{"formula": "TlP5", "sg": "Pmc2_1", "xc": "r2SCAN meta-GGA", "remark": "signs depend on the cell's orientation", "piezoelectric constant d15 [pC/N]": -1.9, "piezoelectric constant d24 [pC/N]": 12.5, "piezoelectric constant d31 [pC/N]": 0.6, "piezoelectric constant d32 [pC/N]": 6.5, "piezoelectric constant d33 [pC/N]": -7.2}
{"formula": "ZrTiO4", "sg": "P2_12_12", "xc": "r2SCAN meta-GGA", "remark": "signs depend on the cell's orientation", "piezoelectric constant d14 [pC/N]": 6.1, "piezoelectric constant d25 [pC/N]": 2.6, "piezoelectric constant d36 [pC/N]": -5.7}
{"formula": "InGa2N3", "sg": "Cmc2_1", "xc": "r2SCAN meta-GGA", "remark": "signs depend on the cell's orientation", "piezoelectric constant d15 [pC/N]": 4.6, "piezoelectric constant d24 [pC/N]": 3.9, "piezoelectric constant d31 [pC/N]": 2.3, "piezoelectric constant d32 [pC/N]": 2.2, "piezoelectric constant d33 [pC/N]": -4.7}
{"formula": "LaCuFeO4(O2)", "sg": "P1", "xc": "r2SCAN+U and HSE06", "remark": "signs depend on the cell's orientation", "piezoelectric constant d31 [pC/N]": 2.4, "piezoelectric constant d32 [pC/N]": -4.2, "piezoelectric constant d33 [pC/N]": -3.7, "piezoelectric constant d34 [pC/N]": 8.4, "piezoelectric constant d35 [pC/N]": -11.8, "piezoelectric constant d36 [pC/N]": -6.0}
{"formula": "LiH2PO3", "sg": "Pna2_1", "xc": "r2SCAN meta-GGA", "remark": "signs depend on the cell's orientation", "piezoelectric constant d15 [pC/N]": -3.8, "piezoelectric constant d24 [pC/N]": -2.0, "piezoelectric constant d31 [pC/N]": -1.2, "piezoelectric constant d32 [pC/N]": -6.2, "piezoelectric constant d33 [pC/N]": 4.4}
{"formula": "KPrSiS4", "sg": "P21", "xc": "r2SCAN+rVV10 and r2SCAN", "remark": "signs depend on the cell's orientation", "piezoelectric constant d34 [pC/N]": -4.5, "piezoelectric constant d36 [pC/N]": 2.5}
{"formula": "Cu2Ga2Se3S", "sg": "C2", "xc": "r2SCAN meta-GGA", "remark": "signs depend on the cell's orientation", "piezoelectric constant d34 [pC/N]": 0.4, "piezoelectric constant d36 [pC/N]": -0.1}
{"formula": "SrLa4Si3O13", "sg": "P6_3", "xc": "r2SCAN meta-GGA", "remark": "signs depend on the cell's orientation", "piezoelectric constant d14 [pC/N]": -0.8, "piezoelectric constant d15 [pC/N]": 1.5, "piezoelectric constant d31 [pC/N]": 0.8, "piezoelectric constant d33 [pC/N]": -0.4}